{"compound": "CuMn₂AsSe₄", "space_group": "Cm", "method": "MACE-MPA-0+D3(BJ) (machine-learned potential)", "unit cell volume [Å³]": 362.7, "number of atoms in the cell": 16}
{"compound": "CaCdAgIn", "space_group": "F4̄3m", "method": "PET-OMAD-S (machine-learned potential)", "unit cell volume [Å³]": 347.6, "number of formula units Z": 4, "volume per atom [Å³]": 21.73}